DFT results

Mg1 O3 Zn2 [Cmc21, orthorhombic] was studied in PET-OMat-S (machine-learned potential), where its cell volume equals 296.3 Å³ and its number of atoms in the cell equals 24. Within r2SCAN+D3(BJ), Al1 Cl1 Se1 [Pmmn, orthorhombic] is found to have a cell volume (6 atoms) of 128.1 Å³ and a volume per atom of 21.36 Å³. Within r2SCAN+rVV10, Ge2 O4 Se3 Sr3 [R3m, rhombohedral] is found to have a cell volume (hexagonal axes, 36 atoms) of 757.8 Å³. Mg1 Ni1 Sc1 Zn1 [F-43m, cubic] was studied in DFT (r2SCAN), where its cell volume equals 256.3 Å³ and its number of atoms in the cell equals 16. Within r2SCAN+rVV10, As1 B2 Ga2 N3 [Imm2, orthorhombic] is found to have a cell volume (16 atoms) of 191.3 Å³. Within MS-B86bl, As1 Ge2 Ni4 Sb1 Y2 [Amm2, orthorhombic] is found to have a cell volume of 335.7 Å³ and a number of formula units Z of 2. Hf4 N4 W1 [I4/m, tetragonal] was studied in MACE-MPA-0 (machine-learned potential), where its cell volume (Z = 2) equals 223.9 Å³. Co3 Rh2 Ru1 [P-1, triclinic] was studied in SevenNet-l3i5 (machine-learned potential) (remark: doubtful: it relaxed to a cell whose proportions differ from the given one's by over 8%), where its cell volume (Z = 1) equals 75.34 Å³. Within DFT (r2SCAN), BiPdO3 [P21/m] is found to have a cell volume (Z = 4) of 258.6 Å³ and a volume per atom of 12.93 Å³. As3 Ba2 Cd2 [C2/m, monoclinic] was studied in r2SCAN+rVV10, where its cell volume equals 801.9 Å³, its number of atoms in the cell equals 28 and its volume per atom equals 28.64 Å³. Bi1 Ge1 O6 Ta1 [P-1, triclinic] was studied in r2SCAN+rVV10, where its cell volume (18 atoms) equals 232.6 Å³. Ba1 F6 Pb2 [P-3m1, trigonal] was studied in DFT (PBE), where its cell volume equals 190.3 Å³ and its number of atoms in the cell equals 9. Bi1 F6 Mn1 [C2/m, monoclinic] was studied in r2SCAN+U+rVV10, where its cell volume (16 atoms) equals 200.3 Å³. Within r2SCAN+rVV10, Cs1 Cu1 Hf1 Te3 [Cmcm, orthorhombic] is found to have a cell volume (Z = 4) of 757.9 Å³ and a volume per atom of 31.58 Å³. Within DFT (r2SCAN), RbMnBr3 [P63/mmc] is found to have a cell volume (Z = 2) of 315.1 Å³. Ba2 O6 Sn1 Ti1 [Pmm2, orthorhombic] was studied in DFT (PBEsol), where its cell volume (Z = 1) equals 134.3 Å³. Within PET-OMat-S (machine-learned potential), Ni1 Ru1 Si2 [P4/mmm, tetragonal] is found to have a cell volume of 48.05 Å³ and a number of formula units Z of 1. Bi1 Cl2 Sr2 [I4/mmm, tetragonal] was studied in DFT (r2SCAN), where its cell volume equals 325.7 Å³ and its number of formula units Z equals 2. InAl2N2Sb [P3m1] was studied in DFT (r2SCAN), where its cell volume equals 108.4 Å³ and its number of atoms in the cell equals 6. Within DFT (PBEsol), Ti3O [P6/mmm] is found to have a cell volume of 158.8 Å³, a number of formula units Z of 3 and a volume per atom of 13.23 Å³. Within hybrid DFT (HSE06), Al1 As2 In1 [P3m1, trigonal] is found to have a cell volume of 102.1 Å³, a number of formula units Z of 1 and a volume per atom of 25.52 Å³. Sn2HfZrO6 [P4/mmm] was studied in RPBE, where its cell volume equals 146.3 Å³ and its number of atoms in the cell equals 10. Within PET-OMat-S (machine-learned potential), Hf3 Ir4 Ti1 [Imm2, orthorhombic] is found to have a cell volume of 272.0 Å³ and a number of atoms in the cell of 16. ScAl [Fd-3m] was studied in PET-OMat-S (machine-learned potential), where its cell volume equals 314.0 Å³ and its number of formula units Z equals 8.